Calculated properties

Mg2SiTe2Se2 in Fmm2 by HSE06 (remark: doubtful: it includes the strain energy of another functional's geometry) -> mixing energy relative to Mg2SiSe4 and Mg2SiTe4 in the I-42m structure 8.860 meV/atom